According to r²SCAN+rVV10, tetragonal InLiGe2P4 in I-4 has a unit cell volume (Z = 2) of 340.0 Å³.

At the r2SCAN level, monoclinic Ti6Ga2O13 in C2/m shows a unit cell volume of 528.8 Å³ and a number of formula units Z of 2.

According to r²SCAN+rVV10, monoclinic PaAgTl2S4 in P2/m has a unit cell volume of 197.0 Å³, a number of formula units Z of 1 and a volume per atom of 24.63 Å³.

At the BEEF-vdW level, full-Heusler SnMnCo2 shows a unit cell volume of 217.9 Å³ and a number of formula units Z of 4.

According to PBEsol, Rb3TaO8 in I-42m has a unit cell volume of 397.2 Å³ and a number of atoms in the cell of 24.

At the r2SCAN level, orthorhombic HfLi2Rb2Se4 in C222 shows a unit cell volume (18 atoms) of 540.6 Å³.

According to r²SCANh, monoclinic Nb8B8O31S in Cm has a unit cell volume of 867.8 Å³, a number of formula units Z of 2 and a volume per atom of 9.040 Å³.

According to rev-vdW-DF2, cubic yttrium(III) phosphide in Fm-3m has a unit cell volume (Z = 4) of 180.9 Å³ and a volume per atom of 22.61 Å³.

According to MACE-MPA-0 (machine-learned potential), orthorhombic Sn2HfGeO8 in Cmmm has a unit cell volume (24 atoms) of 284.9 Å³.

At the r²SCAN+SOC level, hexagonal Zr2Pb2P3Cl3 in P-6m2 shows a unit cell volume (10 atoms) of 229.8 Å³ and a volume per atom of 22.98 Å³.

According to LDA, Mg48Si34O85(OH)62 in Pm has a unit cell volume (291 atoms) of 2776 Å³ and a volume per atom of 9.540 Å³.

According to r2SCAN, triclinic Gd16Si8O37 in P1 has a unit cell volume of 824.1 Å³ and a number of atoms in the cell of 61.

According to r2SCAN, rhombohedral Co2C3N6 in R-3c has a unit cell volume (hexagonal axes, 66 atoms) of 639.5 Å³.

At the r²SCAN+rVV10 level, orthorhombic SnSrO2 in Pbca shows a unit cell volume of 580.8 Å³, a number of formula units Z of 8 and a volume per atom of 18.15 Å³.

According to PBE, orthorhombic RuTaP2 in Pmm2 has a unit cell volume (4 atoms) of 58.65 Å³.

According to HSE06+D3, orthorhombic SnSSe in Pmn21 has a unit cell volume (12 atoms) of 301.1 Å³.

At the HSE06 level, tetragonal ordered K0.75Rb0.25SrBi in I4mm shows a unit cell volume of 1123 Å³ and a number of atoms in the cell of 24.

According to r2SCAN, monoclinic TiFe2La2Ca2KSbO12 in P21 has a unit cell volume (Z = 2) of 542.6 Å³.

At the PBEsol level, NiAu2Ga4Ge2 in P-3m1 shows a unit cell volume of 158.6 Å³, a number of formula units Z of 1 and a volume per atom of 17.62 Å³.

At the PBEsol level, Zr3N2 in R-3c shows a unit cell volume (hexagonal axes, Z = 6) of 423.0 Å³.

At the r2SCAN level, monoclinic KB5O9H2 in P21/c shows a unit cell volume (68 atoms) of 744.6 Å³ and a volume per atom of 10.95 Å³.

At the r2SCAN level, rhombohedral Ti3P2H2 in R-3m shows a unit cell volume (hexagonal axes) of 251.4 Å³ and a number of formula units Z of 3.

At the PBEsol level, elpasolite CoKCs2F6 shows a unit cell volume (Z = 4) of 718.0 Å³.

According to rigid-ion Morse (force field), orthorhombic Sn3TiO8 in Immm has a unit cell volume of 278.2 Å³ and a number of atoms in the cell of 24.

At the r2SCAN level, monoclinic silver metaborate in Cc shows a unit cell volume (16 atoms) of 228.3 Å³.

At the PBEsol level, orthorhombic potassium metastannate in Pnma shows a unit cell volume (24 atoms) of 417.6 Å³ and a volume per atom of 17.40 Å³.

According to r2SCAN, monoclinic Sc5Y2 in C2/m has a unit cell volume of 387.7 Å³ and a number of formula units Z of 2.

At the PBEsol level, cubic rubidium trifluorozincate shows a unit cell volume of 69.13 Å³ and a number of atoms in the cell of 5.

According to PET-OMAD-S+D3(BJ) (machine-learned potential), monoclinic barium disulfide in C2/c has a unit cell volume (12 atoms) of 326.8 Å³ and a volume per atom of 27.23 Å³.

According to r2SCAN, rhombohedral ordered Mg0.75Zn0.25S in R-3m has a unit cell volume (hexagonal axes, 24 atoms) of 414.4 Å³.

At the r2SCAN level, Zr4Pd2O in Fd-3m shows a unit cell volume (Z = 16) of 1954 Å³.

According to MS1, tetragonal Ti2ZnMgIr4 in I4/mmm has a unit cell volume of 227.1 Å³ and a number of formula units Z of 2.